LiGaMo$_{2}$O$_{8}$ (space group P$\bar{1}$) by DFT-r2SCAN => rigidity modulus 31.6 GPa, Young modulus 80.8 GPa, Poisson's coefficient ν 0.28, mass density 4.21 g/cc, bulk modulus 47.5 GPa, universal elastic anisotropy (A$_{U}$) 2.2; vs lab value: LiGaMo2O8 (phase not stated): density = 4.13 g/cm³ (single crystal)
ZnSeO4 (space group I41/a) by DFT (LDA) => heat of formation -0.97 eV atom⁻¹; vs lab value: ZnSeO4 (phase not stated): formation enthalpy = -674 kJ/mol
HfFeIrAl (space group F$\bar{4}$3m), at 300 K by DFT-r2SCAN => cubic-to-harmonic force ratio in percent at classical thermal displacements 10, percentage contribution of four-phonon processes to the scattering of heat-carrying phonons 4, percentage of lattice thermal conductivity from wave-like tunnelling 0.00
majindeite (Mg$_{2}$Mo$_{3}$O$_{8}$) by PBE0 => heat of formation -2.27 eV atom⁻¹
La4IrTeS2 (space group P2/m) by r2SCAN+rVV10 => resistivity–mean free path product along the worst axis 44.3 ×10⁻¹⁶ Ω m²
orthorhombic LaTiO3 (space group Pnma) by r2SCAN+U => upper limit of the phonon spectrum 656 cm⁻¹, centroid of the phonon DOS 309 cm⁻¹, Debye characteristic temperature from the first moment of the phonon spectrum 593 K, maximum phonon gap 72 cm⁻¹, E$_{ZPE}$ 57.5 meV per atom, specific heat at constant volume at 298 K 0.432 J/g·K
PtAg$_{2}$Au (space group P4/mmm) by HSE12 => average volume per atom 16.8 Å³/atom
wurtzite gallium mononitride (space group P6$_{3}$mc), H$_{\mathrm{i}}$-V$_{\mathrm{Ga}}$ complex by DFT-HSE06 (remark: another spin is within 0.1 eV) => total magnetic moment in charge state +1 1 μB, total magnetic moment in charge state 0 2 μB